DFT results

Compound, Symmetry, Case, experiment, Method, Remark, Result
Ti2S, "Pnnm, No. 58", -, resistivity = 300 μΩ cm (293 K), PBEsol, -, resistivity ρ_a at T = 300 K 110 μΩ-cm; ρ (I ∥ b) at 300 K 98 μΩ-cm; resistivity parallel to c at 300 K 60 μΩ-cm
Co2AlSi, "Fm-3m, No. 225", "+1.6% biaxial strain in the (110) plane, other dimensions held", -, vdW-DF2, -, lowest ω_opt(Γ) (< 0 if imaginary) 185.0 cm⁻¹
MgHfPdAu, "F-43m, No. 216", -, -, r2SCAN, -, number of electrons in occupied 5d states per Hf atom 3.2; centroid of the occupied Hf 5d PDOS (E_F = 0) -2.79 eV; number of electrons in occupied 4d states per Pd atom 9.4; centroid of the occupied Pd 4d PDOS (E_F = 0) -3.49 eV; number of electrons in occupied 5d states per Au atom 9.6; centroid of the occupied Au 5d PDOS (E_F = 0) -5.60 eV
CuAlSe2, "R3m, No. 160", -, -, r2SCAN+D3(BJ)-ATM, -, E_f -0.64 eV per atom
SrAg6In2, "P4/mmm, No. 123", -, -, r2SCAN, -, worst-axis resistivity scaling figure of merit ρ_0 × λ 17.3 ×10⁻¹⁶ Ω m²
C15 YNi2(111)/tetragonal Ba2PbO4(001) stack, -, -, -, r2SCAN+rVV10 with HSE06 band edges, this method failed a lab check: a barrier's change between two metals on one substrate, Schottky barrier height for electrons -0.318 eV; Schottky barrier height for holes 2.73 eV
ScTi9N9, P-1, "(010) surface, ending in TiN over TiN, TiN, TiN and ScN", -, r2SCAN, -, work function Φ 3.52 eV
Sc2YN3, "Cmcm, No. 63", on the lattice of Sc2InN3, -, HISS+SOC, -, calculated VBM–CBM gap 1.36 eV
BaZn2, "Imma, No. 74", -, -, r2SCAN, -, imaginary part of the interband dielectric function at 0.5 eV 69; imaginary part of the interband dielectric function at 0.75 eV 55; imaginary part of the interband dielectric function at 1 eV 33; imaginary part of the interband dielectric function at 1.25 eV 20; imaginary part of the interband dielectric function at 1.5 eV 14; imaginary part of the interband dielectric function at 2 eV 17
Ti8C3ON4, R-3m, -, -, r2SCAN, -, imaginary part of the interband dielectric function at 3 eV 8.3; imaginary part of the interband dielectric function at 5 eV 8.6
Pd15GaBi4, "P4/mmm, No. 123", -, -, r2SCAN, -, density of states at the Fermi energy 0.61 per eV per atom
SbF3, "Imm2, No. 44", -, "SbF3 (Ama2): cohesive energy = 352 kcal/mol (298 K), density = 4.38 g/cm³; SbF3 (orthorhombic, Ama2): formation enthalpy = -915.5 kJ/mol (298 K)", r2SCAN+rVV10, -, E_hull 7 meV per atom; atomization energy per atom 3.87 eV per atom; ρ 4.84 g/cm³; ΔH_f (incl. SOC) -2.491 eV per atom
TlRaIO6, P312, -, -, r2SCAN, -, shortest I–O bond length 1.90 angstrom; shortest Tl–O bond length 2.26 angstrom; shortest Ra–O bond length 2.78 angstrom
Ti5Fe7Sb4, "P-43m, No. 215", -, -, r2SCAN, -, max. atomic moment 2.00 Bohr magnetons; magnetization 0.15 T; magnitude of the spin polarisation P at the Fermi energy 11 %
LaY3Sc4O12, "Pm, No. 6", -, -, r2SCAN, -, 46 component of the elastic stiffness tensor in Voigt notation -3.6 GPa
Mg2MnNi3, "P63/mmc, No. 194", -, -, r2SCAN, -, shear modulus of elasticity 62.1 GPa; Young's modulus 158 GPa; Poisson ratio 0.28; ρ 5.73 g/cm³; bulk modulus 118 GPa; Ranganathan–Ostoja-Starzewski anisotropy index 0.24
CsBa2Co2F11, "I-4m2, No. 119", -, -, r2SCAN+U, -, V_zz(Cs) -6.10 ×10²¹ V/m²; asymmetry parameter η of the Cs EFG tensor 0.00; size of the Cs NMR quadrupolar coupling C_Q 0.506 MHz; highest Cs NQR frequency 0.108 MHz; V_zz(Co) 22.8 ×10²¹ V/m²; asymmetry parameter η of the Co EFG tensor 0.20
Ca2MgZn3Si4, P-4m2, -, -, r2SCAN, -, volume per atom 18.7 A^3/atom
interfacial F interstitial in the C49-TiSi2(010)/Si(001) contact, -, 0.84×10¹⁴ per cm², -, r2SCAN, another sort of site lies lower; the contact is strongly strained; an idealized interface; this method failed its lab check, segregation energy from bulk Si -1.83 eV; ΔE_seg from C49-TiSi2 -3.95 eV
SrAgGa2Ge, "Imm2, No. 44", -, -, r2SCAN, -, real part of the dielectric function at 633 nm 6.4; imaginary part of the dielectric function at 633 nm 21
HfZrS3Te, P3m1, -, -, rev-vdW-DF2, -, density of states within about 0.2 eV of the Fermi energy 0.246 states/eV per atom
TiCu2Ga, "P4/mmm, No. 123", -, -, HSEsol, doubtful: it relaxed to a cell whose proportions differ from the given one's by over 8%, calculated VBM–CBM gap 0.00 eV
Mg2GeO4, Pnma, -, -, r2SCAN+U, -, "r2SCAN+U phonon thermal conductivity in the a direction at 300 K from Boltzmann transport theory 5.31 W/(m K); lattice contribution to the thermal conductivity along b at 300 K (Peierls–Boltzmann equation, r2SCAN with a Hubbard U correction) 9.03 W/(m K); r²SCAN+U Boltzmann transport lattice thermal conductivity κ_lat along [001] at 300 K 9.83 W/(m K); largest principal value of the r2SCAN+U BTE lattice thermal conductivity tensor at 300 K 9.83 W/(m K); Λ_50 (r2SCAN+U phonon BTE, 300 K) 34.3 nm; average κ_L at 300 K without isotope scattering (r2SCAN+U, phonon BTE) 8.28 W/(m K)"
LuPdGa2, Cmcm, -, -, r2SCAN, -, V_zz(Lu) -8.03 ×10²¹ V/m²; asymmetry parameter η of the Lu EFG tensor 0.98; size of the Lu NMR quadrupolar coupling C_Q 678 MHz; highest Lu NQR frequency 130 MHz; V_zz(Pd) 3.87 ×10²¹ V/m²; asymmetry parameter η of the Pd EFG tensor 0.78